Simulation summary

Crystal & Space group & System & experiment & Functional & Remark & Result \\
\hline
C11H4F3NS & P-1 & - & - & r2SCAN+rVV10 & - & Vzz(N) -7.84 ×10²¹ V/m²; η of the EFG at N 0.17; magnitude of e²qQ/h at the N site 3.87 MHz; highest zero-field quadrupole resonance frequency of the N nuclei 3.07 MHz; Vzz(S) 19.0 ×10²¹ V/m²; η of the EFG at S 0.92 \\
amorphous SiO2 & - & interstitial Ni & - & HSE06 & this method failed its lab check; a learned potential made the glass; HSE06 spreads holes too much in silica & standard deviation of the (+2/+1) charge transition level above the VBM across sites 0.35 eV; standard deviation of the (+1/0) charge transition level above the VBM across sites 0.48 eV \\
WSrN3 & C2/m & - & - & DD-r2SCANH with spin-orbit coupling & - & theoretical bandgap energy 2.42 eV \\
Ba2PtCu3Sb4 & P-4m2 & - & - & r2SCAN & - & DOS(EF) 0.40 per eV per atom \\
PbIn2UBr8 & P-1 & - & - & r2SCAN+U & - & local magnetic moment on U 1.97 μB \\
Hg2BeMgTe4 & I-42m & - & - & r2SCAN & doubtful & one-third of the trace of the high-frequency dielectric tensor 8.907; long-wavelength index of refraction (isotropic average) 2.984 \\
BiAgCaF6 & P4_2nm & negative charge carriers (e⁻) & - & r2SCAN + spin-orbit coupling & The electrons are so heavy that they may hop rather than move in bands, which the calculation assumes & Seebeck coefficient at 900 K and a carrier concentration of 1e+18 cm⁻³ -810 uV/K; Seebeck coefficient at 900 K and a carrier concentration of 1e+19 cm⁻³ -612 uV/K; Seebeck coefficient at 900 K and a carrier concentration of 1e+20 cm⁻³ -413 uV/K; Seebeck coefficient at 900 K and a carrier concentration of 1e+21 cm⁻³ -210 uV/K \\
AuZn3 & P63/mmc & - & - & r2SCAN & - & ωp 6.88 eV; square root of the mean-square Fermi velocity 12.4 ×10⁵ m/s; product of electrical resistivity ρ and carrier mean free path λ 13.2 ×10⁻¹⁶ Ω m²; plasma frequency along the direction where it is lowest 5.23 eV; maximum plasma frequency 7.57 eV; electrical resistivity times electron mean free path (ρ·λ) for transport along the best axis 11.3 ×10⁻¹⁶ Ω m² \\
WSb2O6 & P-1 & - & WSb2O6 (tungstibite, P21212): density 6.9 g/cm³ (single crystal) & r2SCAN & - & shear modulus μ 35.5 GPa; Young's modulus 87.4 GPa; transverse contraction ratio 0.23; mass per unit volume 6.77 g cm⁻³; bulk modulus 53.7 GPa; Ranganathan–Ostoja-Starzewski anisotropy index 0.55 \\
Na2BaSiS4 & I-42m & - & - & PBEsol & - & enthalpy of formation -1.35 eV/atom \\
Sr4As2O & I4/mmm & - & - & r2SCAN & - & bulk modulus K 51 GPa \\
CrMo14W & P4/mmm & - & - & r2SCAN & - & d(log moment)/d(log volume) 12.6; bulk modulus 260 GPa \\
Tl2FeP2O6 & C2/m & - & - & r2SCAN+U & - & V/N 14.0 Å³ per atom \\
huntite-type yttrium gallium borate & - & hole-type charge carriers & - & HSE06 + spin-orbit coupling & - & maximum S²σ/τ at room temperature 14 ×10¹⁰ W/(m K² s); maximum S²σ/τ at 600 K 15 ×10¹⁰ W/(m K² s); maximum S²σ/τ at 900 K 16 ×10¹⁰ W/(m K² s) \\
BiAu5 & Cmmm & - & - & r2SCAN & - & DOS(EF) 0.33 per eV per atom \\
Sb3Te2S & P-3m1 & - & - & vdW-DF3-opt2 & - & magnetic moment 0.00 μ_B/atom \\
apatite-type V3Ba5O12F & - & (0001) slab, terminated by a half layer of Ba over 3 O, from the bulk band edges & - & HSE06 & - & surface ionization potential (IP) 6.43 eV \\
BeAs2 & C2/c & +1.6% biaxial (001) strain at constant perpendicular cell length & - & TPSSh & - & theoretical lowest direct band-gap energy E_dir 0.957 eV \\
Sn2ZrS2Se4 & P3m1 & uniaxial strain ε = +2.4% along [0001] & - & rVV10 & - & lowest zone-centre optic mode frequency (negative when imaginary) 16.93 cm⁻¹ \\
In2RhMg8 & Immm & - & - & r2SCAN & - & reflectivity at 450 nm 71 %; reflectivity at 550 nm 69 %; reflectivity at 633 nm 68 %; reflectivity at 650 nm 67 % \\
C12H13N3O & P-1 & - & - & HSE06 & - & theoretical bandgap energy 3.93 eV \\
Cu5PdNi2 & C2/m & - & - & r2SCAN & - & Vzz(Ni) -0.96 ×10²¹ V/m²; η of the EFG at Ni 0.43; magnitude of e²qQ/h at the Ni site 3.75 MHz; highest zero-field quadrupole resonance frequency of the Ni nuclei 1.93 MHz; Vzz(Pd) 1.12 ×10²¹ V/m²; η of the EFG at Pd 0.55 \\
Ba8As4OF2 & I4/mmm & - & - & r2SCAN+rVV10 & - & enthalpy of formation -2.11 eV/atom \\
GaAg3Y4 & R-3m & - & - & r2SCAN & - & unscreened Drude plasma energy 3.88 eV; lowest-energy plasmon 11.83 eV; negative of the ratio of the real to the imaginary part of the permittivity at 633 nm 0.07; fraction of incident sunlight absorbed by an opaque specimen 46 %; light transmittance τv of a 10 nm layer 38 %; hyperbolic window width 0.00 eV \\